Task: estimate the r²SCAN+rVV10 result for NH3SO3 (Pbca).
Answer: electron effective mass along c 0.53 m_e, electron effective mass along a 0.54 m_e and electron effective mass along the b axis 0.55 m_e

Task: estimate the r²SCAN+U result for CsCeMo2O8 (P-3m1).
Answer: in-plane electron effective mass m*_ab 1.6 m_e and electron effective mass along c 6.4 m_e

Task: estimate the r2SCAN result for CaMg2P2 (P-3m1).
Answer: in-plane electron effective mass m*_ab 0.31 m_e and electron effective mass along c 2.2 m_e

Task: estimate the r²SCAN+rVV10 result for BiGa2Se4 (P4/nnc).
Answer: in-plane electron effective mass m*_ab 1.9 m_e and electron effective mass along c 0.82 m_e

Q: What does r²SCAN+rVV10 give for HgIn4Br4 (C2/m)?
A: The electron effective mass along the b axis is 0.31 m_e, the electron effective mass at 21° from c* is 0.32 m_e and the conduction-band effective mass along the [10−1] axis is 0.65 m_e.

Task: estimate the r²SCAN+rVV10 result for SbO2H5Cl6 (C2/c).
Answer: electron mass in a direction 5° away from the perpendicular to the b–c plane 0.68 m_e, electron effective mass along the b axis 1.1 m_e and electron effective mass m_e* at 5° from c 1.4 m_e

Q: What does r2SCAN give for CsTaN2 (I-42d)?
A: The in-plane electron effective mass m*_ab is 0.47 m_e and the electron effective mass along c is 0.65 m_e.

Task: estimate the r2SCAN result for Mg2B2O5 (P2_1/c).
Answer: electron effective mass along the b axis 0.39 m_e, electron effective mass m_e* at 11° to [10−1] 0.52 m_e and electron effective mass m_e* at 7° to [101] 0.60 m_e

Q: What does r2SCAN give for KNaSO4 (P-3m1)?
A: The in-plane electron effective mass m*_ab is 0.53 m_e and the electron effective mass along c is 0.57 m_e.

Q: What does r²SCAN+rVV10 give for C13H14O7 (C2/c)?
A: The effective mass of electrons along the ab-plane normal is 2.2 m_e, the electron effective mass along a is 13 m_e and the electron effective mass along the b axis is 37 m_e.

Task: estimate the r²SCAN+rVV10 result for Tl6ICl5 (C2/m).
Answer: conduction-band effective mass along the [101] axis 0.31 m_e, electron effective mass along the b axis 0.35 m_e and electron effective mass m_e* at 3° to [10−1] 0.43 m_e

Q: What does r2SCAN give for ZnSnTeO6 (P321)?
A: The in-plane electron effective mass m*_ab is 0.26 m_e and the electron effective mass along c is 0.30 m_e.